DFT (LDA) run on HgCd2SSe2 (#1) finished: volume of the conventional unit cell (Z = 1) = 159.7 Å³